Computed values

crystal  space group  functional  theoretical absorption onset relative to the band gap [eV]  photon energy hν at the 10 per micron onset of direct absorption [eV]  α_direct at λ = 589 nm [per μm]  ideal solar cell efficiency for a 0.5 μm thick absorber with direct absorption only [%]
2H-MoS2  P63/mmc  r²SCAN+rVV10 shifted to the HSE06 gap  0.61  2.20  3.0  13.5
tetragonal Li₂PbMgO₄  I-4m2, #119  r²SCAN shifted to the HSE06 gap  0.60  3.52  0.00  2.5
monoclinic CuFeBr₂Cl₂  C2, #5  r²SCAN+U+rVV10 shifted to the HSE06 gap  0.10  2.14  0.00  18.4
monoclinic RuAsP  P2/m, #10  r²SCAN shifted to the HSE06 gap  0.86  1.99  19  9.6